First-principles data

SrNi4O8 in R-3m / harmonic phonons (r2SCAN+U, with PBEsol+U's Born charges) / vibrational contribution to the entropy at T = 298 K from r2SCAN with a Hubbard U correction 199 J/(mol K) / vibrational heat capacity C_v at 298 K from r2SCAN+U harmonic phonons 229 J/(mol K) / lowest phonon frequency at cell-doubling wave vectors (r2SCAN+U, negative if imaginary) 46 cm-1 / high-to-low edge ratio of the lowest vibrational band gap in r2SCAN with a Hubbard U correction (1 if no gap exists) 1 / r2SCAN+U wavenumber of the highest optical mode at Γ excluding the non-analytical term 653 cm-1 / lowest phonon frequency ω_min in r2SCAN+U (negative if imaginary, otherwise set to 0) 0 cm-1
lithium cerium copper fluoride Li₄CeCu₃F₁₂ in #204 / r2SCAN+U / distance to the convex hull 27 meV/atom / DOS at E_F 0.76 per eV per atom / bare Sommerfeld coefficient 36.0 mJ/(mol K²) / crystal density 4.78 g/cc
titanium gallium nitride Ti₆GaN in #148 / PBEsol+DMFT / electronic specific-heat coefficient γ 24.936 mJ/(mol K²)
thallium barium iron chloride TlBaFe₂Cl₈ in #12 / r2SCAN+U+rVV10 / distance to the convex hull 110 meV/atom / DOS at E_F 0.71 per eV per atom / bare Sommerfeld coefficient 20.2 mJ/(mol K²) / crystal density 3.46 g/cc / spin-orbit-corrected formation energy per atom -1.476 eV/atom
cubic perovskite CsMgF₃ / r2SCAN, harmonic, at constant volume / r2SCAN harmonic phonon heat capacity at 298 K 112.0 J/(mol K)
Fe3Ir in I4/mmm / r²SCAN / distance to the convex hull 144 meV/atom / cohesive energy E_c 5.30 eV/atom / DOS at E_F 0.69 per eV per atom / bare Sommerfeld coefficient 6.48 mJ/(mol K²) / crystal density 11.59 g/cc / spin-orbit-corrected formation energy per atom -0.022 eV/atom
NiAs-type CrTe in #194 / r²SCAN / distance to the convex hull 29 meV/atom / cohesive energy E_c 3.25 eV/atom / DOS at E_F 0.38 per eV per atom / bare Sommerfeld coefficient 1.78 mJ/(mol K²) / crystal density 6.28 g/cc / spin-orbit-corrected formation energy per atom -0.366 eV/atom
La-Ir-Zn compound La₂IrZn in #11 / r²SCAN / distance to the convex hull 16 meV/atom / cohesive energy E_c 4.72 eV/atom / DOS at E_F 0.84 per eV per atom / bare Sommerfeld coefficient 7.92 mJ/(mol K²) / crystal density 8.69 g/cc / spin-orbit-corrected formation energy per atom -0.595 eV/atom
BeInAsTe in R3m / r2SCAN+rVV10, harmonic / edge wavenumber ratio ν_high/ν_low for the first gap in the r2SCAN lattice vibration spectrum (1 in the absence of a gap) 1.05 / ZPVE (r²SCAN) 38.2 meV/atom / r2SCAN phonon entropy S_ph(298 K) 131.6 J/(mol K)
Ti4C5 in I4/m / PBEsol+DMFT / electronic specific-heat coefficient γ 7.983 mJ/(mol K²)
francium rubidium fluoride Fr₄Rb₃F₈ in #12 / r²SCAN / distance to the convex hull 72 meV/atom / DOS at E_F 0.63 per eV per atom / bare Sommerfeld coefficient 22.1 mJ/(mol K²) / crystal density 5.12 g/cc / spin-orbit-corrected formation energy per atom -2.596 eV/atom
Mg-Ag-Zn-Al compound MgAg₃ZnAl in #63 / r²SCAN / distance to the convex hull 33 meV/atom / cohesive energy E_c 2.65 eV/atom / DOS at E_F 0.26 per eV per atom / bare Sommerfeld coefficient 3.60 mJ/(mol K²) / crystal density 7.36 g/cc
Sc-Ir-Al compound ScIr₆Al₅ in #71 / r²SCAN / distance to the convex hull 3 meV/atom / cohesive energy E_c 6.45 eV/atom / DOS at E_F 0.16 per eV per atom / bare Sommerfeld coefficient 4.6 mJ/(mol K²) / crystal density 13.28 g/cc / spin-orbit-corrected formation energy per atom -1.028 eV/atom
scandium hafnium titanium antimonide ScHfTi₂Sb₂ in #107 / r²SCAN / distance to the convex hull 6 meV/atom / cohesive energy E_c 4.84 eV/atom / DOS at E_F 0.46 per eV per atom / bare Sommerfeld coefficient 6.60 mJ/(mol K²) / crystal density 7.56 g/cc / spin-orbit-corrected formation energy per atom -0.694 eV/atom
nickel selenide NiSe in #176 / PBEsol+DMFT / electronic specific-heat coefficient γ 3.610 mJ/(mol K²)
hafnium tantalum carbide HfTa₃C₄ in #221 / r²SCAN / constant-volume heat capacity (Cv, 50 K) 32.8 J/(mol K) / constant-volume heat capacity (Cv, 100 K) 72.8 J/(mol K) / constant-volume heat capacity (Cv, 200 K) 117.6 J/(mol K) / constant-volume heat capacity (Cv, 298 K) 148.0 J/(mol K) / constant-volume heat capacity (Cv, 600 K) 183.2 J/(mol K) / constant-volume heat capacity (Cv, 1000 K) 193.6 J/(mol K)
BaYSi4N7 in P63mc / r²SCAN / constant-volume heat capacity (Cv, 50 K) 21 J/(mol K) / constant-volume heat capacity (Cv, 100 K) 68 J/(mol K) / constant-volume heat capacity (Cv, 200 K) 147 J/(mol K) / constant-volume heat capacity (Cv, 298 K) 204 J/(mol K) / constant-volume heat capacity (Cv, 600 K) 281 J/(mol K) / constant-volume heat capacity (Cv, 1000 K) 307 J/(mol K)
iron gallium silicide Fe₂GaSi in #221 / r²SCAN / distance to the convex hull 150 meV/atom / cohesive energy E_c 4.26 eV/atom / DOS at E_F 0.69 per eV per atom / bare Sommerfeld coefficient 6.56 mJ/(mol K²) / crystal density 8.00 g/cc
magnesium tin telluride MgSn₄Te₅ in #166 / r2SCAN+rVV10 / constant-volume heat capacity (Cv, 50 K) 153 J/(mol K) / constant-volume heat capacity (Cv, 100 K) 216 J/(mol K) / constant-volume heat capacity (Cv, 200 K) 240 J/(mol K) / constant-volume heat capacity (Cv, 298 K) 245 J/(mol K) / constant-volume heat capacity (Cv, 600 K) 248 J/(mol K) / constant-volume heat capacity (Cv, 1000 K) 249 J/(mol K)
indium vanadium nickel selenide In₃VNi₂Se₆ in #189 / PBEsol+DMFT / electronic specific-heat coefficient γ 34.58 mJ/(mol K²)
Sr-Au-Zn-Sn compound SrAu₂ZnSn in #119 / r²SCAN / distance to the convex hull 39 meV/atom / cohesive energy E_c 3.23 eV/atom / DOS at E_F 0.46 per eV per atom / bare Sommerfeld coefficient 5.45 mJ/(mol K²) / crystal density 9.54 g/cc / spin-orbit-corrected formation energy per atom -0.567 eV/atom
La-Ag-Zn compound La₃Ag₄Zn₂ in #12 / r²SCAN / distance to the convex hull 6 meV/atom / cohesive energy E_c 3.24 eV/atom / DOS at E_F 0.70 per eV per atom / bare Sommerfeld coefficient 14.85 mJ/(mol K²) / crystal density 7.54 g/cc
Hf2VS2Se4 in Cm, on the lattice of Hf2TaS2Se4 / PBEsol+DMFT / electronic specific-heat coefficient γ 33.183 mJ/(mol K²)
Sc-Ti-Ir-Cu compound ScTiIrCu in #216 / r²SCAN / distance to the convex hull 67 meV/atom / cohesive energy E_c 5.54 eV/atom / DOS at E_F 0.89 per eV per atom / bare Sommerfeld coefficient 8.44 mJ/(mol K²) / crystal density 9.26 g/cc / spin-orbit-corrected formation energy per atom -0.609 eV/atom